{"formula": "LaAu2O4", "sg": "C2/c", "xc": "r2SCAN", "constant-volume heat capacity (Cv, 50 K) [J/(mol K)]": 37.1, "constant-volume heat capacity (Cv, 100 K) [J/(mol K)]": 74.9, "constant-volume heat capacity (Cv, 200 K) [J/(mol K)]": 122.5, "constant-volume heat capacity (Cv, 298 K) [J/(mol K)]": 144.9, "constant-volume heat capacity (Cv, 600 K) [J/(mol K)]": 165.9, "constant-volume heat capacity (Cv, 1000 K) [J/(mol K)]": 171.5}
{"formula": "stillwellite-(Ce) (CeSiBO₅)", "xc": "r2SCAN+U", "constant-volume heat capacity (Cv, 50 K) [J/(mol K)]": 16.8, "constant-volume heat capacity (Cv, 100 K) [J/(mol K)]": 47.2, "constant-volume heat capacity (Cv, 200 K) [J/(mol K)]": 92.0, "constant-volume heat capacity (Cv, 298 K) [J/(mol K)]": 123.2, "constant-volume heat capacity (Cv, 600 K) [J/(mol K)]": 169.6, "constant-volume heat capacity (Cv, 1000 K) [J/(mol K)]": 187.2}
{"formula": "Y₄C₃", "sg": "I4̄3d, cubic", "xc": "r2SCAN", "constant-volume heat capacity (Cv, 50 K) [J/(mol K)]": 32.9, "constant-volume heat capacity (Cv, 100 K) [J/(mol K)]": 78.4, "constant-volume heat capacity (Cv, 200 K) [J/(mol K)]": 128.1, "constant-volume heat capacity (Cv, 298 K) [J/(mol K)]": 149.1, "constant-volume heat capacity (Cv, 600 K) [J/(mol K)]": 167.3, "constant-volume heat capacity (Cv, 1000 K) [J/(mol K)]": 171.5}
{"formula": "L12 Pt₃Er", "xc": "r2SCAN", "constant-volume heat capacity (Cv, 50 K) [J/(mol K)]": 44.0, "constant-volume heat capacity (Cv, 100 K) [J/(mol K)]": 78.8, "constant-volume heat capacity (Cv, 200 K) [J/(mol K)]": 94.0, "constant-volume heat capacity (Cv, 298 K) [J/(mol K)]": 97.2, "constant-volume heat capacity (Cv, 600 K) [J/(mol K)]": 99.2, "constant-volume heat capacity (Cv, 1000 K) [J/(mol K)]": 99.6}
{"formula": "α-VAgO₃", "xc": "r2SCAN", "constant-volume heat capacity (Cv, 50 K) [J/(mol K)]": 31.0, "constant-volume heat capacity (Cv, 100 K) [J/(mol K)]": 54.5, "constant-volume heat capacity (Cv, 200 K) [J/(mol K)]": 81.5, "constant-volume heat capacity (Cv, 298 K) [J/(mol K)]": 96.5, "constant-volume heat capacity (Cv, 600 K) [J/(mol K)]": 114.5, "constant-volume heat capacity (Cv, 1000 K) [J/(mol K)]": 120.5}
{"formula": "MgKBO₃", "sg": "P2₁3, cubic", "xc": "r2SCAN", "constant-volume heat capacity (Cv, 50 K) [J/(mol K)]": 17.4, "constant-volume heat capacity (Cv, 100 K) [J/(mol K)]": 48.0, "constant-volume heat capacity (Cv, 200 K) [J/(mol K)]": 84.0, "constant-volume heat capacity (Cv, 298 K) [J/(mol K)]": 103.2, "constant-volume heat capacity (Cv, 600 K) [J/(mol K)]": 130.2, "constant-volume heat capacity (Cv, 1000 K) [J/(mol K)]": 141.0}
{"formula": "Ca3Si2As4", "sg": "C2/c", "xc": "r2SCAN", "constant-volume heat capacity (Cv, 50 K) [J/(mol K)]": 57.6, "constant-volume heat capacity (Cv, 100 K) [J/(mol K)]": 131.4, "constant-volume heat capacity (Cv, 200 K) [J/(mol K)]": 187.2, "constant-volume heat capacity (Cv, 298 K) [J/(mol K)]": 205.2, "constant-volume heat capacity (Cv, 600 K) [J/(mol K)]": 219.6, "constant-volume heat capacity (Cv, 1000 K) [J/(mol K)]": 222.3}
{"formula": "Ta₂ThO₇", "sg": "C2/m, monoclinic", "xc": "r2SCAN", "constant-volume heat capacity (Cv, 50 K) [J/(mol K)]": 34, "constant-volume heat capacity (Cv, 100 K) [J/(mol K)]": 82, "constant-volume heat capacity (Cv, 200 K) [J/(mol K)]": 151, "constant-volume heat capacity (Cv, 298 K) [J/(mol K)]": 189, "constant-volume heat capacity (Cv, 600 K) [J/(mol K)]": 230, "constant-volume heat capacity (Cv, 1000 K) [J/(mol K)]": 242}
{"formula": "alpha-AlAsO₄", "xc": "r2SCAN", "constant-volume heat capacity (Cv, 50 K) [J/(mol K)]": 17.4, "constant-volume heat capacity (Cv, 100 K) [J/(mol K)]": 41.4, "constant-volume heat capacity (Cv, 200 K) [J/(mol K)]": 76.8, "constant-volume heat capacity (Cv, 298 K) [J/(mol K)]": 99.6, "constant-volume heat capacity (Cv, 600 K) [J/(mol K)]": 130.8, "constant-volume heat capacity (Cv, 1000 K) [J/(mol K)]": 142.2}
{"formula": "Mn₂Ba₂OSe₂F₂", "sg": "I4/mmm, tetragonal", "xc": "r2SCAN", "constant-volume heat capacity (Cv, 50 K) [J/(mol K)]": 72.0, "constant-volume heat capacity (Cv, 100 K) [J/(mol K)]": 144.0, "constant-volume heat capacity (Cv, 200 K) [J/(mol K)]": 195.3, "constant-volume heat capacity (Cv, 298 K) [J/(mol K)]": 209.7, "constant-volume heat capacity (Cv, 600 K) [J/(mol K)]": 220.5, "constant-volume heat capacity (Cv, 1000 K) [J/(mol K)]": 223.2}
{"formula": "Rb2CuCl3", "sg": "Pnma", "xc": "r2SCAN+rVV10", "constant-volume heat capacity (Cv, 50 K) [J/(mol K)]": 71.4, "constant-volume heat capacity (Cv, 100 K) [J/(mol K)]": 116.4, "constant-volume heat capacity (Cv, 200 K) [J/(mol K)]": 139.8, "constant-volume heat capacity (Cv, 298 K) [J/(mol K)]": 145.2, "constant-volume heat capacity (Cv, 600 K) [J/(mol K)]": 148.2, "constant-volume heat capacity (Cv, 1000 K) [J/(mol K)]": 149.4}
{"formula": "GaIrRuHf", "sg": "F4̄3m, cubic", "xc": "r2SCAN", "constant-volume heat capacity (Cv, 50 K) [J/(mol K)]": 25.2, "constant-volume heat capacity (Cv, 100 K) [J/(mol K)]": 64.8, "constant-volume heat capacity (Cv, 200 K) [J/(mol K)]": 88.8, "constant-volume heat capacity (Cv, 298 K) [J/(mol K)]": 94.8, "constant-volume heat capacity (Cv, 600 K) [J/(mol K)]": 98.4, "constant-volume heat capacity (Cv, 1000 K) [J/(mol K)]": 99.2}
{"formula": "Nb₂TiUO₁₀", "sg": "Fddd, orthorhombic", "xc": "r2SCAN", "constant-volume heat capacity (Cv, 50 K) [J/(mol K)]": 46, "constant-volume heat capacity (Cv, 100 K) [J/(mol K)]": 122, "constant-volume heat capacity (Cv, 200 K) [J/(mol K)]": 216, "constant-volume heat capacity (Cv, 298 K) [J/(mol K)]": 265, "constant-volume heat capacity (Cv, 600 K) [J/(mol K)]": 321, "constant-volume heat capacity (Cv, 1000 K) [J/(mol K)]": 337}
{"formula": "IrF₃", "sg": "Fd3̄m, cubic", "xc": "r2SCAN", "constant-volume heat capacity (Cv, 50 K) [J/(mol K)]": 17.2, "constant-volume heat capacity (Cv, 100 K) [J/(mol K)]": 37.2, "constant-volume heat capacity (Cv, 200 K) [J/(mol K)]": 64.8, "constant-volume heat capacity (Cv, 298 K) [J/(mol K)]": 79.2, "constant-volume heat capacity (Cv, 600 K) [J/(mol K)]": 93.6, "constant-volume heat capacity (Cv, 1000 K) [J/(mol K)]": 97.6}
{"formula": "WTe₂", "sg": "Pmn2₁, orthorhombic", "xc": "r2SCAN+rVV10", "constant-volume heat capacity (Cv, 50 K) [J/(mol K)]": 27.3, "constant-volume heat capacity (Cv, 100 K) [J/(mol K)]": 53.7, "constant-volume heat capacity (Cv, 200 K) [J/(mol K)]": 68.4, "constant-volume heat capacity (Cv, 298 K) [J/(mol K)]": 71.7, "constant-volume heat capacity (Cv, 600 K) [J/(mol K)]": 74.1, "constant-volume heat capacity (Cv, 1000 K) [J/(mol K)]": 74.7}
{"formula": "Sc₂Ba₃S₆", "sg": "I4/mmm, tetragonal", "xc": "r2SCAN+rVV10", "constant-volume heat capacity (Cv, 50 K) [J/(mol K)]": 91, "constant-volume heat capacity (Cv, 100 K) [J/(mol K)]": 170, "constant-volume heat capacity (Cv, 200 K) [J/(mol K)]": 234, "constant-volume heat capacity (Cv, 298 K) [J/(mol K)]": 254, "constant-volume heat capacity (Cv, 600 K) [J/(mol K)]": 268, "constant-volume heat capacity (Cv, 1000 K) [J/(mol K)]": 273}
{"formula": "GaBa₂SbO", "sg": "P2₁/m, monoclinic", "xc": "r2SCAN+rVV10", "constant-volume heat capacity (Cv, 50 K) [J/(mol K)]": 56.0, "constant-volume heat capacity (Cv, 100 K) [J/(mol K)]": 89.5, "constant-volume heat capacity (Cv, 200 K) [J/(mol K)]": 110.5, "constant-volume heat capacity (Cv, 298 K) [J/(mol K)]": 117.5, "constant-volume heat capacity (Cv, 600 K) [J/(mol K)]": 122.5, "constant-volume heat capacity (Cv, 1000 K) [J/(mol K)]": 124.0}
{"formula": "demicheleite-(Cl) (BiSCl)", "sg": "Pnma", "xc": "r2SCAN+rVV10", "constant-volume heat capacity (Cv, 50 K) [J/(mol K)]": 28.5, "constant-volume heat capacity (Cv, 100 K) [J/(mol K)]": 50.1, "constant-volume heat capacity (Cv, 200 K) [J/(mol K)]": 66.3, "constant-volume heat capacity (Cv, 298 K) [J/(mol K)]": 70.5, "constant-volume heat capacity (Cv, 600 K) [J/(mol K)]": 73.8, "constant-volume heat capacity (Cv, 1000 K) [J/(mol K)]": 74.4}
{"formula": "Zr₃GeO", "sg": "Cmcm, orthorhombic", "xc": "r2SCAN", "constant-volume heat capacity (Cv, 50 K) [J/(mol K)]": 21.0, "constant-volume heat capacity (Cv, 100 K) [J/(mol K)]": 63.0, "constant-volume heat capacity (Cv, 200 K) [J/(mol K)]": 100.5, "constant-volume heat capacity (Cv, 298 K) [J/(mol K)]": 112.5, "constant-volume heat capacity (Cv, 600 K) [J/(mol K)]": 121.5, "constant-volume heat capacity (Cv, 1000 K) [J/(mol K)]": 123.5}
{"formula": "hexagonal Pr₂O₃", "experiment": "heat capacity 28.06 cal/(mol K) (hexagonal, 298 K)", "xc": "r2SCAN", "constant-volume heat capacity (Cv, 50 K) [J/(mol K)]": 22.0, "constant-volume heat capacity (Cv, 100 K) [J/(mol K)]": 52.0, "constant-volume heat capacity (Cv, 200 K) [J/(mol K)]": 89.0, "constant-volume heat capacity (Cv, 298 K) [J/(mol K)]": 105.0, "constant-volume heat capacity (Cv, 600 K) [J/(mol K)]": 119.0, "constant-volume heat capacity (Cv, 1000 K) [J/(mol K)]": 122.5}
{"formula": "4H-AlN", "sg": "P6₃mc, hexagonal", "experiment": "AlN (wurtzite, P63mc): heat capacity 30.1 J/(mol K) (298 K)", "xc": "r2SCAN", "constant-volume heat capacity (Cv, 50 K) [J/(mol K)]": 0.8, "constant-volume heat capacity (Cv, 100 K) [J/(mol K)]": 5.4, "constant-volume heat capacity (Cv, 200 K) [J/(mol K)]": 19.0, "constant-volume heat capacity (Cv, 298 K) [J/(mol K)]": 29.6, "constant-volume heat capacity (Cv, 600 K) [J/(mol K)]": 43.0, "constant-volume heat capacity (Cv, 1000 K) [J/(mol K)]": 47.2}
{"formula": "Na₂KSb", "sg": "Fm3̄m, cubic", "xc": "r2SCAN+rVV10", "constant-volume heat capacity (Cv, 50 K) [J/(mol K)]": 46.4, "constant-volume heat capacity (Cv, 100 K) [J/(mol K)]": 78.8, "constant-volume heat capacity (Cv, 200 K) [J/(mol K)]": 93.6, "constant-volume heat capacity (Cv, 298 K) [J/(mol K)]": 96.8, "constant-volume heat capacity (Cv, 600 K) [J/(mol K)]": 99.2, "constant-volume heat capacity (Cv, 1000 K) [J/(mol K)]": 99.6}
{"formula": "Cu₂Ba₂Te₂S", "sg": "C2/m, monoclinic", "xc": "r2SCAN+rVV10", "constant-volume heat capacity (Cv, 50 K) [J/(mol K)]": 91.0, "constant-volume heat capacity (Cv, 100 K) [J/(mol K)]": 139.3, "constant-volume heat capacity (Cv, 200 K) [J/(mol K)]": 163.8, "constant-volume heat capacity (Cv, 298 K) [J/(mol K)]": 169.4, "constant-volume heat capacity (Cv, 600 K) [J/(mol K)]": 173.6, "constant-volume heat capacity (Cv, 1000 K) [J/(mol K)]": 174.3}
{"formula": "CdAg₂SiSeS₃", "sg": "Cm, monoclinic", "xc": "r2SCAN", "constant-volume heat capacity (Cv, 50 K) [J/(mol K)]": 72.8, "constant-volume heat capacity (Cv, 100 K) [J/(mol K)]": 119.2, "constant-volume heat capacity (Cv, 200 K) [J/(mol K)]": 164.8, "constant-volume heat capacity (Cv, 298 K) [J/(mol K)]": 180.8, "constant-volume heat capacity (Cv, 600 K) [J/(mol K)]": 194.4, "constant-volume heat capacity (Cv, 1000 K) [J/(mol K)]": 197.6}